Ba2O6PbTa [P4/mmm] / DFT (r2SCAN) / conventional cell volume (Z = 1) 154.6 Å³
full-Heusler Co2GaMn / DFT-LDA / conventional cell volume 172.9 Å³ / number of atoms in the cell 16 / volume per atom 10.81 Å³
TaSi7C8 [P3m1] / DFT (PBE) / conventional cell volume (Z = 1) 175.7 Å³
InN (indium(III) nitride) [F-43m] / optB88-vdW / conventional cell volume (8 atoms) 131.6 Å³ / volume per atom 16.45 Å³
LaZn5 [P6/mmm] / DFT (PBE) / conventional cell volume 111.6 Å³ / number of formula units Z 1
Ru5Ti3 [Cmmm] / MACE-MPA-0 (machine-learned potential) / conventional cell volume 229.9 Å³ / number of atoms in the cell 16
FeRhSi2 [P4/mmm] / MACE-MPA-0 (machine-learned potential) / conventional cell volume (Z = 1) 46.86 Å³ / volume per atom 11.72 Å³
BGa2N3 [Imm2] / MACE-MPA-0 (machine-learned potential) / conventional cell volume (Z = 2) 112.8 Å³
BaSrTi2O6 (BST 50/50) [Amm2] / PET-OMAD-S+D3(BJ) (machine-learned potential) / conventional cell volume (20 atoms) 238.7 Å³
AlLiNiSc [Imm2] / DFT (r2SCAN) / conventional cell volume 116.4 Å³ / number of atoms in the cell 8 / volume per atom 14.55 Å³
MoS4W [Cm] / PBE+D3(BJ) / conventional cell volume 207.2 Å³ / number of formula units Z 2
AsBi3Ca2Sr2Zn2 [Cm] / DFT (PBEsol) / conventional cell volume (Z = 2) 574.2 Å³
Pt4GeSi3 [Pm] / DFT (PBEsol) / conventional cell volume 121.8 Å³ / number of atoms in the cell 8
rock-salt PbSe [Fm-3m] / PET-OMat-S (machine-learned potential) / conventional cell volume 240.3 Å³ / number of formula units Z 4
CoO6TiU [P312] / r2SCAN+U / conventional cell volume 104.2 Å³ / number of formula units Z 1 / volume per atom 11.58 Å³
BaHfO6SrTi [F-43m] / WC / conventional cell volume 527.2 Å³ / number of atoms in the cell 40